Zr3Pt4P4 in I-42m by DFT-LDA => electron effective mass m* 0.18 m0
LaSbO4 in P21/c, monoclinic by r2SCAN meta-GGA => specific isochoric heat capacity c_v at T = 298 K 0.355 J g⁻¹ K⁻¹
K3Sr2PtO6 in C2/m by r2SCAN meta-GGA => DOS effective mass m_d* of the conduction band 15 m0, effective DOS N_c (T = 300 K) 1.5e+21 per cm³, separation between the lowest conduction band and the next one of the same spin 2.34 eV, hole effective mass m_h* 5.6 m0, m_dh* 12 m0, effective density of states for holes at room temperature 1.1e+21 per cm³
YFePt6 in P4/mmm, tetragonal by r2SCAN meta-GGA => plasma energy ħω_p 4.04 eV, square root of the mean-square Fermi velocity 4.03 ×10⁵ m/s, product of resistivity and mean free path 13.6 ×10⁻¹⁶ Ω m², lowest plasma frequency ω_p 3.55 eV, max. plasma freq. 4.26 eV, ρλ along the most favorable axis 12.6 ×10⁻¹⁶ Ω m²
alpha-MoO3 in Pnma, orthorhombic, Cr replacing Mo by r2SCAN+rVV10 with HSE06 band edges => transition level ε(0/2+) measured from the VBM 0.61 eV, transition level ε(0/2+) measured down from the CBM 2.66 eV, transition level ε(-/0) measured from the VBM 2.37 eV, transition level ε(-/0) measured down from the CBM 0.90 eV
Ca4Mg3Al in P4/mmm, tetragonal by r2SCAN meta-GGA => wavelength of the reflectance dip 410 nm, R_min at the reflectivity dip 55 %
tetragonal CdGeAs2(110)/tetragonal AgInSe2(110) by r2SCAN+rVV10 with dielectric-dependent hybrid r2SCAN band edges (remark: not checked against measurements) => valence band offset ΔE_v (positive if lower in AgInSe2) 0.55 eV, conduction band offset ΔE_c (positive if lower in AgInSe2) -0.04 eV
Lu(SeO3)F in P21/m, monoclinic, O vacancy, 2e (0.08, 0.25, 0.47), under optimal growth conditions for forming this defect by r2SCAN with HSE06 band edges (remark: further charges may be stable) => formation energy (charge +2, Fermi level at VBM) -1.67 eV, formation energy (charge +1, Fermi level at VBM) -0.40 eV, formation energy (charge 0, Fermi level at VBM) 1.68 eV
InAl2NSb2 in Cm, monoclinic by DFT (PBEsol) (remark: without LO-TO splitting) => maximum zone-center phonon frequency (no LO-TO splitting) 781 1/cm
YScAu2Cd2 in P4/mmm, tetragonal by r2SCAN meta-GGA => mean density of states in a window of roughly ±0.2 eV centred on E_F 0.430 states/eV per atom
Sc2SnTe in I-42d, tetragonal by r2SCAN meta-GGA => E_f -0.53 eV atom⁻¹
MgTeO4 in I-4 by TASK => electron effective mass m* 1.04 m0